When BaBi2 in C2/m is calculated with r2SCAN+rVV10, the real part ε_1 of the complex permittivity for 633 nm light is 1.5 and the imaginary dielectric function ε_2(633 nm) is 14.
We ran r2SCAN on Al3NiTi2 in P63/mmc and found that its real part ε_1 of the complex permittivity for 633 nm light is -0.55 and its imaginary dielectric function ε_2(633 nm) is 22.
When Au3Ba in R-3m is calculated with r2SCAN, the real part ε_1 of the complex permittivity for 633 nm light is -6.8 and the imaginary dielectric function ε_2(633 nm) is 8.7.
We ran r2SCAN on BaCuSi2 in Pmmn and found that its real part ε_1 of the complex permittivity for 633 nm light is 12 and its imaginary dielectric function ε_2(633 nm) is 12.
We ran r2SCAN on CaPt10Y in Pmmm and found that its real part ε_1 of the complex permittivity for 633 nm light is -11 and its imaginary dielectric function ε_2(633 nm) is 21.
We ran r2SCAN on Au3Cu4Ga2 in C2/m and found that its real part ε_1 of the complex permittivity for 633 nm light is -14 and its imaginary dielectric function ε_2(633 nm) is 11.
We ran r2SCAN on Mg2TaAlB8 in P6/mmm and found that its real part ε_1 of the complex permittivity for 633 nm light is -1.4 and its imaginary dielectric function ε_2(633 nm) is 13.
We ran r2SCAN on BiNiZr in F-43m and found that its real part ε_1 of the complex permittivity for 633 nm light is 18 and its imaginary dielectric function ε_2(633 nm) is 11.
We ran r2SCAN on PdSi in P4/nmm and found that its real part ε_1 of the complex permittivity for 633 nm light is 5.3 and its imaginary dielectric function ε_2(633 nm) is 16.
We ran r2SCAN on Rh6ScTa in Fm-3m and found that its real part ε_1 of the complex permittivity for 633 nm light is -4.4 and its imaginary dielectric function ε_2(633 nm) is 24.
We ran r2SCAN on Zr6CoGe2 in P-62m and found that its real part ε_1 of the complex permittivity for 633 nm light is -0.90 and its imaginary dielectric function ε_2(633 nm) is 18.
When Nb3CrGa2C2 in P3m1 is calculated with r2SCAN, the real part ε_1 of the complex permittivity for 633 nm light is 5.5 and the imaginary dielectric function ε_2(633 nm) is 21.
We ran r2SCAN on AsLaNiO in P4/nmm and found that its real part ε_1 of the complex permittivity for 633 nm light is 6.0 and its imaginary dielectric function ε_2(633 nm) is 6.1.
We ran r2SCAN on Ni2RhSr in R3m and found that its real part ε_1 of the complex permittivity for 633 nm light is -4.6 and its imaginary dielectric function ε_2(633 nm) is 14.
We ran r2SCAN on B12Ba7Ir12 in R-3m and found that its real part ε_1 of the complex permittivity for 633 nm light is 11 and its imaginary dielectric function ε_2(633 nm) is 13.
When Cr2CuO8Pu in Cmmm is calculated with r2SCAN+U, the real part ε_1 of the complex permittivity for 633 nm light is 6.4 and the imaginary dielectric function ε_2(633 nm) is 4.3.
We ran r2SCAN on ordered BaIn1.5Ga2.5 in P-4m2 and found that its real part ε_1 of the complex permittivity for 633 nm light is -1.6 and its imaginary dielectric function ε_2(633 nm) is 24.
When Pd3TaZn2 in P4/mmm is calculated with r2SCAN, the real part ε_1 of the complex permittivity for 633 nm light is -7.7 and the imaginary dielectric function ε_2(633 nm) is 18.
We ran r2SCAN on BCaRu in P-6m2 and found that its real part ε_1 of the complex permittivity for 633 nm light is 7.2 and its imaginary dielectric function ε_2(633 nm) is 19.
We ran r2SCAN on Ni2SnP in Pnma and found that its real part ε_1 of the complex permittivity for 633 nm light is -3.9 and its imaginary dielectric function ε_2(633 nm) is 20.
We ran r2SCAN on Ir2MnZr in P4/mmm and found that its real part ε_1 of the complex permittivity for 633 nm light is 16 and its imaginary dielectric function ε_2(633 nm) is 25.
When DyRh2B2C in I4/mmm is calculated with r2SCAN, the real part ε_1 of the complex permittivity for 633 nm light is 2.9 and the imaginary dielectric function ε_2(633 nm) is 18.
When Cu2GaRh in F-43m is calculated with r2SCAN, the real part ε_1 of the complex permittivity for 633 nm light is -8.2 and the imaginary dielectric function ε_2(633 nm) is 14.
We ran r2SCAN on MoNb6Rh in I4/mmm and found that its real part ε_1 of the complex permittivity for 633 nm light is -9.0 and its imaginary dielectric function ε_2(633 nm) is 29.